Calculated properties

compound, space group, functional, result
NaLa6OsI12, R-3, r²SCAN+rVV10, E_above_hull 0.0 meV per atom; E_coh per atom 4.18 eV per atom; calculated density 5.16 g cm⁻³; ΔHf (incl. SOC) -1.534 eV per atom
orthorhombic Sr₆Br₇Cl₅, Amm2, r²SCAN+rVV10, E_f -2.6 eV per atom